Computed values

compound; space group; method; remark; total spin moment [μB per formula unit]
Fe6Co5Ni; Cmmm, orthorhombic; DFT-PBEsol; another spin order may be lower; 25.64
2H-VSe2; -; r2SCAN+D3(BJ)-ATM; other calculations of this phase find no net moment; 1.00
W3Co3Pt2; Pmm2, orthorhombic; EV93; another spin order may be lower; 4.69
anti-K2NiF4-type Ca4As2O; -; DFT-r2SCAN; -; 0.00